| crystal | symmetry | theory | resistivity times mean free path along worst axis [×10⁻¹⁶ Ω m²] |
|---|---|---|---|
| CsNa3Hg | P21/m | DFT (r2SCAN) | 67.2 |